First-principles data

Task: estimate the r2SCAN+U result for monoclinic As$_{2}$BaMoO$_{8}$ [#12].
Answer: unit-cell volume 363.4 Å³ and number of atoms in the cell 24

Task: estimate the GGA-PBE result for monoclinic CrCs$_{4}$S$_{5}$ [#9].
Answer: cell volume 1651 Å³ and number of formula units Z 4

Q: What does r²SCAN give for Ag2Al2SSe3 [C2]?
A: The unit cell volume (16 atoms) is 378.8 Å³.

Task: estimate the r²SCAN result for hexagonal SeTi$_{2}$ [#194].
Answer: unit cell volume 105.2 Å³ and number of formula units Z 2

Task: estimate the r2SCAN-L result for orthorhombic CaGaPtY [#38].
Answer: unit cell volume 188.2 Å³ and number of formula units Z 2

Q: What does r²SCAN give for tetragonal B$_{2}$Ca$_{2}$O$_{7}$Si [#113]?
A: The cell volume V is 242.4 Å³, the number of atoms in the cell is 24 and the volume per atom is 10.10 Å³.

Q: What does HSE06+D3 give for triclinic C$_{10}$H$_{14}$MgN$_{4}$O$_{8}$ [#2]?
A: The cell volume V (37 atoms) is 341.6 Å³.

Task: estimate the PET-OMat-S (machine-learned potential) result for Ba2NiCd [R3m].
Answer: unit cell volume (hexagonal axes, Z = 3) 474.6 Å³

Task: estimate the r2SCAN+U result for V2O(PO4)2 [Pnma].
Answer: unit cell volume (52 atoms) 652.6 Å³ and volume per atom 12.55 Å³

Q: What does r²SCAN give for tetragonal B$_{5}$Li$_{5}$O$_{16}$Si$_{3}$ [#81]?
A: The volume of the unit cell (29 atoms) is 254.9 Å³ and the volume per atom is 8.790 Å³.

Q: What does rev-vdW-DF2 give for monoclinic MoPt$_{2}$Te$_{8}$V [#3]?
A: The unit-cell volume is 309.6 Å³, the number of formula units Z is 1 and the volume per atom is 25.80 Å³.

Task: estimate the r²SCAN result for cubic Al$_{3}$Ge$_{3}$ILi$_{4}$O$_{12}$ [#218].
Answer: unit cell volume (Z = 2) 664.2 Å³

Q: What does PET-MAD-S 1.6 (machine-learned potential) give for orthorhombic CdCuMg$_{3}$Si$_{2}$Zn$_{2}$ [#38]?
A: The cell volume (18 atoms) is 307.2 Å³ and the volume per atom is 17.07 Å³.

Q: What does r²SCAN give for KAg2TaS4 [I-42m]?
A: The volume of the conventional unit cell is 401.4 Å³ and the number of atoms in the cell is 16.

Task: estimate the r²SCAN result for tetragonal K$_{4}$O$_{5}$Re [#79].
Answer: unit cell volume (Z = 2) 352.4 Å³

Task: estimate the r²SCAN result for rhombohedral BiC$_{2}$Sc$_{4}$ [#166].
Answer: cell volume V (hexagonal axes, 21 atoms) 389.3 Å³

Q: What does r²SCAN give for tetragonal C$_{2}$TiV [#141]?
A: The volume of the unit cell (16 atoms) is 151.5 Å³.

Q: What does PET-OMAD-S (machine-learned potential) give for rhombohedral C$_{2}$TaTi [#166]?
A: The conventional cell volume (hexagonal axes, Z = 3) is 125.0 Å³ and the volume per atom is 10.42 Å³.

Q: What does r²SCAN give for cubic Be$_{4}$RuSi [#216]?
A: The unit cell volume is 214.6 Å³, the number of atoms in the cell is 24 and the volume per atom is 8.940 Å³.

Task: estimate the r2SCAN+rVV10 result for tetragonal CdAs$_{2}$ (cadmium diarsenide) [#98].
Answer: cell volume V (Z = 4) 298.8 Å³ and volume per atom 24.90 Å³

Task: estimate the MACE-MPA-0 (machine-learned potential) result for orthorhombic Rb$_{3}$S$_{2}$Se$_{2}$Ta [#42].
Answer: unit cell volume 1143 Å³ and number of formula units Z 4

Q: What does r2SCAN+rVV10 give for triclinic C$_{6}$H$_{13}$N$_{3}$O$_{9}$S$_{2}$ [#2]?
A: The unit-cell volume is 620.4 Å³, the number of atoms in the cell is 66 and the volume per atom is 9.400 Å³.

Task: estimate the r²SCAN result for Nb3Cu4 [I4/mmm].
Answer: unit cell volume 204.7 Å³, number of formula units Z 2 and volume per atom 14.62 Å³

Q: What does r2SCAN+U give for orthorhombic O$_{9}$Th$_{2}$V$_{2}$ [#64]?
A: The volume of the conventional unit cell is 945.4 Å³ and the number of formula units Z is 4.